Simulation summary

| Compound | Space group | Method | B0 [GPa] |
|---|---|---|---|
| Ag1 F6 Mg1 Rh1 | P3̄1c | r2SCAN meta-GGA | 57 |